crystal & space group & theory & result \\
\hline
CoTi$_{2}$O$_{5}$ & Cmcm & r2SCAN+U & volume of the unit cell 367.4 Å³; number of formula units Z 4 \\
YMg$_{2}$La & Fm-3m & r2SCAN & volume of the unit cell 472.4 Å³; number of atoms in the cell 16; volume per atom 29.52 Å³ \\
Li2HgGeS2Se2 & Fmm2 & PET-MAD-S 1.6 (machine-learned potential) & volume of the unit cell 735.8 Å³; number of formula units Z 4 \\
EuV2As2 & I4/mmm & PBE & volume of the unit cell 189.1 Å³; number of formula units Z 2 \\
K$_{3}$Au$_{2}$O$_{4}$ & Cmcm & r2SCAN & volume of the unit cell 682.6 Å³; number of atoms in the cell 36 \\
Lu5Se6S2 & P4332 & r2SCAN & volume of the unit cell (Z = 4) 1407 Å³ \\
monoclinic Cu$_{2}$GeS$_{3}$ & - & HSE06 & volume of the unit cell (24 atoms) 447.3 Å³ \\
LaAg$_{5}$F$_{8}$ & I-4m2 & PET-MAD-S 1.6 (machine-learned potential) & volume of the unit cell 428.3 Å³; number of formula units Z 2 \\
C$_{9}$Si & R3m & PET-OMat-S (machine-learned potential) & volume of the unit cell (hexagonal axes) 197.4 Å³; number of atoms in the cell 30; volume per atom 6.581 Å³ \\
Ca$_{2}$GeSe$_{4}$ & P2$_{1}$ & r2SCAN+rVV10 & volume of the unit cell 361.5 Å³; number of formula units Z 2 \\
MnVP2 & P-3m1 & PBE & volume of the unit cell (4 atoms) 52.07 Å³ \\
Ca2MgCo2 & C2/m & PBEsol & volume of the unit cell (Z = 2) 198.4 Å³ \\
SrFeCoGe$_{2}$ & I-4m2 & r2SCAN & volume of the unit cell (10 atoms) 183.5 Å³ \\
TlAlO$_{2}$(OH)$_{2}$ & Pc & r2SCAN+rVV10 & volume of the unit cell 158.1 Å³; number of formula units Z 2 \\
Ti2Re2S7Te & Pm & rVV10 & volume of the unit cell 236.0 Å³; number of atoms in the cell 12 \\
Li$_{2}$AgBi & F-43m & r2SCAN+rVV10 & volume of the unit cell 308.2 Å³; number of formula units Z 4 \\
Ru$_{3}$Pd$_{4}$ & C2/m & PBEsol & volume of the unit cell (Z = 2) 196.0 Å³ \\
Na$_{2}$O$_{2}$ & P-62m & HSE06 & volume of the unit cell (Z = 3) 147.6 Å³; volume per atom 12.30 Å³ \\
Mg$_{3}$PtSe$_{2}$Te$_{2}$ & Pmmm & MS2 & volume of the unit cell 179.0 Å³; number of formula units Z 1; volume per atom 22.38 Å³ \\
Hg$_{2}$ZnTe$_{3}$ & I-4m2 & PBE & volume of the unit cell (12 atoms) 408.7 Å³ \\
CsBiSe$_{2}$ & R-3m & PBE & volume of the unit cell (hexagonal axes) 420.4 Å³; number of formula units Z 3 \\
Nb$_{5}$Ir$_{4}$Pd & P4/mmm & r2SCAN & volume of the unit cell 159.2 Å³; number of atoms in the cell 10 \\
LiAgCl$_{2}$ & P-4m2 & PBEsol & volume of the unit cell (4 atoms) 90.72 Å³; volume per atom 22.68 Å³ \\
Sr$_{2}$TiZrO$_{6}$ & P4/mmm & LDA & volume of the unit cell 126.3 Å³; number of atoms in the cell 10 \\
Ag5IO6 & R-3c & MS2 & volume of the unit cell (hexagonal axes) 971.3 Å³; number of atoms in the cell 72 \\
Y$_{12}$Ni$_{6}$Cd & Im-3 & r2SCAN & volume of the unit cell (Z = 2) 918.8 Å³ \\
Mg$_{7}$ZnO$_{8}$ & Cmmm & MACE-MPA-0 (machine-learned potential) & volume of the unit cell (32 atoms) 310.3 Å³; volume per atom 9.696 Å³ \\
MnHfO$_{3}$ & R32 & r2SCAN & volume of the unit cell (hexagonal axes) 363.0 Å³; number of formula units Z 6 \\
Rb$_{3}$Ag$_{2}$I$_{5}$ & Immm & SevenNet-l3i5+D3(BJ) (machine-learned potential) & volume of the unit cell (20 atoms) 764.7 Å³ \\
BaMgGe & P4/nmm & optB88-vdW & volume of the unit cell (6 atoms) 173.6 Å³ \\
ZrSn$_{2}$O$_{4}$ & P2$_{1}$/c & HSE06 & volume of the unit cell 243.6 Å³; number of atoms in the cell 14 \\
Ti12Mo2FeNi & Cmmm & PBEsol & volume of the unit cell 488.5 Å³; number of formula units Z 2 \\